r2SCAN gives Ti2PdCu2Zn2 [R-3m] a formation enthalpy of -0.25 eV atom⁻¹. SCAN+rVV10 gives Nb2MoRu [P4/mmm] a formation enthalpy of -0.30 eV atom⁻¹.